crystal; symmetry; system; theory; remark; result; observed
Ag1 Be3 Cu5 Ti1; No. 99; -; DFT (r2SCAN); -; ΔHf -0.03 eV per atom; -
monolayer α-In2Se3 (octahedral indium down)/tantalum carbide (100); -; -; r2SCAN+rVV10; the sheet didn't stay whole; "unrelaxed interfacial cleavage energy 1.395 J m⁻²; interfacial spacing 2.776 Å; work function Φ of the contact 3.642 eV"; -
O2 V1; No. 88; on the lattice of NbO2; hybrid DFT (HSE06); -; magnetization M 0.33 μB/atom; -
Br1 I1 Pd1; No. 14; -; r2SCAN+rVV10; -; "electron density-of-states effective mass 2.9 m_e; effective density of states in the conduction band at 300 K 1.2e+20 cm⁻³; energy offset of the second conduction band from the first 0.00 eV; effective mass of holes 0.91 m_e; valence band DOS mass 1.4 m_e; Nv at 300 K 4.2e+19 cm⁻³"; -
Cu2FeGaS4; P21; -; DFT (r2SCAN); -; volume per atom 18.4 A^3/atom; -
O7 Si2 Y2; No. 11; Br on the O site (site 3 of 5), 1 in 28; hybrid DFT (HSE06); -; per-atom volume change ΔV/V0 4.843 %; -
Cs1 O6 Se2 Y1; No. 205; -; hybrid DFT (HSE06); -; computed E_gap 5.57 eV; -
Ti2CoCu; P4mm; -; DFT (r2SCAN); -; volume per atom 13.8 A^3/atom; -
ordered GeTe0.75Se0.25; No. 160; -; HSEsol; -; ΔHf -0.08 eV per atom; -
Mg3CuAl3Ge2; P-62m; (10-10) surface, 17.4 Å film; PET-OMat-S (machine-learned potential); -; specific surface energy 0.77 J m⁻²; -
chalcopyrite AgGaTe2; -; -; hybrid DFT (HSE06); -; ΔHf -0.40 eV per atom; formation enthalpy = -140.2 kJ/mol
Cu2 O5 Y2; No. 33; -; DFT (r2SCAN); -; "shortest Cu–O bond length 1.92 Å; shortest Y–O bond length 2.22 Å"; -
La1 N4 Y2 Zr1; No. 10; -; DFT (r2SCAN); -; C46 3.2 GPa; -
Co3 Mn1 Ti2; No. 194; -; DFT (r2SCAN); -; "μ_Ti -0.84 μB; μ_Mn 2.69 μB; μ_Co 1.37 μB"; -
Ba2BeAs2; Ibam; -; r2SCAN+rVV10; -; energy separation between the two highest valence bands 0.03 eV; -
Si1 Ti3; No. 59; -; DFT (r2SCAN); -; N(EF) 0.61 per eV per atom; -
O4 Os1; No. 121; at 8 GPa; PET-OMat-S+D3(BJ) (machine-learned potential); -; wavenumber of the lowest-lying optical phonon at the Brillouin zone centre (negative if imaginary) 178.5 cm^-1; -
cubic antiperovskite Ba3SnN; -; neutral Sn self-interstitial, 40-atom cell; DFT (r2SCAN); -; D(E) averaged from about 0.4 eV below to about 0.4 eV above EF 0.805 states/eV per atom; -
Ca2 La1 S3; No. 164; -; PET-OMat-S (machine-learned potential); -; wavenumber of the lowest-lying optical phonon at the Brillouin zone centre (negative if imaginary) 101.1 cm^-1; -
glassy Al0.4O0.6; -; Ni interstitial defect, mean over sites; hybrid DFT (HSE06); "this method failed its lab check; a learned potential made the glass"; "U_eff = E(q+1) + E(q−1) − 2E(q) at q = +2 2.65 eV; U_eff = E(q+1) + E(q−1) − 2E(q) at q = +1 1.72 eV"; -
In4Ga4N7As; Pm; -; DFT-PBEsol; -; ΔHf -0.09 eV per atom; -
MgSc2VO6; P1; -; r2SCAN+U; -; "energy above hull (E_hull) 49 meV atom⁻¹; calculated density 4.03 g/cm³"; -
Cu1 Fe2 Se4; No. 227; -; DFT (r2SCAN); -; "Im ε_inter at ħω = 0.5 eV 64; Im ε_inter at ħω = 0.75 eV 38; Im ε_inter at ħω = 1 eV 22; Im ε_inter at ħω = 1.25 eV 15; Im ε_inter at ħω = 1.5 eV 9.4; Im ε_inter at ħω = 2 eV 11"; -
Y4AlBi5; I4/m; -; PET-OMAD-S (machine-learned potential); -; bulk modulus K 55 GPa; -
Cr5 V4 W1; No. 123; -; DFT (r2SCAN); -; volume per atom 12.9 A^3/atom; -
wurtzite MnO; P63mc; -; r2SCAN+U; -; "average vibrational frequency of the manganese atoms 188 cm^-1; average vibrational frequency of the oxygen atoms 401 cm^-1"; -
Al3 Mn1 Ni4; No. 166; -; DFT (r2SCAN); the magnetic order is undecided; magnetization M 0.00 μB/atom; -
Co1 Se2 Zr6; No. 189; -; DFT (r2SCAN); -; "volume-specific absorption cross-section σ_abs/V of a small sphere in H₂O (400–700 nm) 14 μm²/μm³; volume-specific absorption cross-section σ_abs/V of a small sphere in H₂O (700–1350 nm) 3.9 μm²/μm³"; -
CsBrF; I4/mmm; -; r2SCAN+rVV10; -; "energy above hull (E_hull) 0.0 meV atom⁻¹; cohesive energy Ec 3.05 eV per atom; calculated density 4.31 g/cm³"; -
Ga1 Mo1 O6 Sn1; No. 102; -; r2SCAN+U; -; "antiferromagnetic-to-paramagnetic transition temperature 38 K; T_MFA 50 K; Weiss temperature θW -52 K; bandwidth of spin-wave excitations 26 meV; spin-wave velocity vsw (maximum) 19 km/s; lowest magnon velocity 9.0 km/s"; -
Pd1 Pt1 Sc1 Y1; No. 216; -; DFT-PBEsol; -; ΔHf -1.01 eV per atom; -
Hf2Ni4ZnIn; P-3m1; -; DFT (r2SCAN); -; "electric field gradient (EFG) Vzz at hafnium nuclei -11.1 ×10²¹ V/m²; quadrupole asymmetry parameter for hafnium 0.00; Hf quadrupolar coupling constant CQ (absolute value) 907 MHz; frequency of the uppermost Hf NQR line 194 MHz; electric field gradient (EFG) Vzz at zinc nuclei 7.94 ×10²¹ V/m²; quadrupole asymmetry parameter for zinc 0.00"; -